Task: estimate the r2SCAN+rVV10 result for Y₂CuGe₃ (Fmmm).
Answer: net magnetic moment 0.0 μB/atom

Task: estimate the r2SCAN+rVV10 result for KBeInF₄ (P2₁/m).
Answer: hole mass (along b) 0.13 m_e and hole mass (along a) 2.0 m_e

Task: estimate the r2SCAN result for LaScNi₂Al₄ (Amm2).
Answer: elastic constant (C44) 36.3 GPa, elastic constant (C55) 53.8 GPa and elastic constant (C66) 96.2 GPa

Q: What does r2SCAN + spin-orbit coupling give for electron transport in BS₂ (P2₁/c)?
A: The Seebeck coefficient at 900 K (doping 1e+18 per cm³) is -808 μV/K, the Seebeck coefficient at 900 K (doping 1e+19 per cm³) is -610 μV/K, the Seebeck coefficient at 900 K (doping 1e+20 per cm³) is -412 μV/K and the Seebeck coefficient at 900 K (doping 1e+21 per cm³) is -216 μV/K.

Task: estimate the r2SCAN result for SrCd₂ZnF₈ (P-1).
Answer: energy above hull 65 meV/atom, cohesive energy 3.93 eV/atom and density 5.47 g/cm³

Task: estimate the r2SCAN result for CdRh₂S₄ (Fd-3m).
Answer: shear modulus 38 GPa and Young's modulus 103 GPa

Task: estimate the r2SCAN + spin-orbit coupling result for electron transport in ordered Mg₀.₇₅Cd₀.₂₅S (P-43m).
Answer: Seebeck coefficient at 600 K (doping 1e+18 per cm³) -411 μV/K, Seebeck coefficient at 600 K (doping 1e+19 per cm³) -220 μV/K and Seebeck coefficient at 600 K (doping 1e+20 per cm³) -74 μV/K

Q: What does r2SCAN+U shifted to the HSE06 gap give for Mn2Ge3O8 (C2/m)?
A: The refractive index at 589 nm (nearly perpendicular to the bc plane) is 1.89, the refractive index at 589 nm (along b) is 1.91 and the refractive index at 589 nm (at 8° from c) is 1.91.

Task: estimate the r2SCAN+rVV10 result for In₂BiP (I-42d).
Answer: share of the equilibrium shape on {001} 2 %

Q: What does r2SCAN give for Mg₂GaVO₆ (R3)?
A: The highest polar longitudinal frequency is 825 cm-1.

Task: estimate the r2SCAN+U+rVV10 result for Cs₃Mo₂Br₉ (P6₃/mmc).
Answer: isochoric specific heat at 298 K 0.259 J/(g K)

Task: estimate the r2SCAN result for WMoCr (P3m1).
Answer: formation energy 0.1 eV/atom

Q: What does DD-RSH-CAM give for In on Cd's site in Cu2CdSiSeS3 (Cm)?
A: The transition level above valence band (+1/0) is 2.09 eV, the transition level below conduction band (+1/0) is 0.58 eV, the transition level above valence band (0/-1) is 2.22 eV and the transition level below conduction band (0/-1) is 0.44 eV.

Task: estimate the r2SCAN result for AgCrSnSe₂S₂ (Imm2).
Answer: formation energy -0.6 eV/atom

Q: What does HSE06 + spin-orbit coupling give for electrons in AlH3 (R-3c)?
A: The Seebeck coefficient at 600 K (doping 1e+18 per cm³) is -443 μV/K, the Seebeck coefficient at 600 K (doping 1e+19 per cm³) is -250 μV/K and the Seebeck coefficient at 600 K (doping 1e+20 per cm³) is -92 μV/K.

Q: What does r2SCAN give for Pd₅AlGe (P4/mmm)?
A: The electrons per atom (filled shells, Pd 4d) is 9.3, the band centre from the Fermi level (filled shells, Pd 4d) is -2.84 eV, the electrons per atom (filled shells, Al 3p) is 1.9, the band centre from the Fermi level (filled shells, Al 3p) is -3.71 eV, the electrons per atom (filled shells, Ge 4s) is 1.4 and the band centre from the Fermi level (filled shells, Ge 4s) is -9.28 eV.

Task: estimate the PBEsol result for Sc2AuIn (P4/mmm) (at 2 GPa).
Answer: density of states within about 0.2 eV of the Fermi level 0.786 states/eV per atom

Q: What does r2SCAN give for Ti₇Mo₃Te₁₆ (Cm)?
A: The bulk modulus is 41 GPa.

Task: estimate the MACE-MPA-0 (machine-learned potential) result for TaNiCo (P6₃/mmc).
Answer: volume 13 Å³/atom

Task: estimate the r2SCAN+rVV10 result for C₁₄H₁₄Cl₂N₄Pb (P2/c).
Answer: electrons per atom (filled shells, N 2p) 3.5, band centre from the valence band top (filled shells, N 2p) -4.09 eV, electrons per atom (filled shells, H 1s) 0.7, band centre from the valence band top (filled shells, H 1s) -5.66 eV, electrons per atom (filled shells, Cl 3p) 5.5 and band centre from the valence band top (filled shells, Cl 3p) -1.80 eV

Task: estimate the HSE06 result for a substitutional Er impurity at the Pb site in rocksalt PbSe (Fm-3m) (remark: further charges may be stable; 4f levels left out).
Answer: transition level above valence band (+1/0) 0.72 eV and transition level below conduction band (+1/0) 0.00 eV

Q: What does HISS give for the (110) surface of TlInF3 (C2/m) (8.4 Å film)?
A: The surface electron affinity is 2.6 eV.

Q: What does r2SCAN give for SrRu2O6 (P-31m)?
A: The formation energy is -1.7 eV/atom.

Task: estimate the r2SCAN result for ScCuSTe (C2/m).
Answer: hole mass (harmonic mean over directions) 0.272 m_e and highest zone-centre vibration of the computed cell 305.2 cm⁻¹